crystal & symmetry & theory & result \\
\hline
PtV$_{2}$S$_{6}$ & #12 & r²SCAN+D3(BJ) & volume of the conventional unit cell (Z = 2) 312.6 Å³ \\
Na$_{2}$Se (disodium selenide) & #224 & PET-OMAD-S (machine-learned potential) & unit cell volume (Z = 2) 242.6 Å³ \\
PtO2 & P63mc & rev-vdW-DF2 & unit cell volume (Z = 2) 71.72 Å³; volume per atom 11.95 Å³ \\
Mg$_{7}$WO$_{8}$(O$_{2}$)$_{4}$ & #1 & r2SCAN meta-GGA & unit cell volume (Z = 1) 240.0 Å³ \\